Q: What does HSE06 give for I6 In1 K2 Tl3 in C2, No. 5?
A: The K_0 is 13 GPa.

Task: estimate the r²SCAN result for Al2 Cu1 Pd1 in P4/mmm, No. 123.
Answer: 4d orbital population per Pd atom (occupied states) 9.4, centre of gravity of the occupied Pd 4d states with respect to the Fermi energy -4.56 eV, 3d orbital population per Cu atom (occupied states) 9.7, centre of gravity of the occupied Cu 3d states with respect to the Fermi energy -4.05 eV, 3p orbital population per Al atom (occupied states) 2.4 and centre of gravity of the occupied Al 3p states with respect to the Fermi energy -4.49 eV